## trigonal intermetallic Cu6Ru6Nb3Ir (No. 156)
LDA results
remark: doubtful: it includes the strain energy of another functional's geometry
energy of mixing from Cu3Ru3Ir2 and Cu3Ru3Nb2 in the P-3m1 structure: 17.88 meV/atom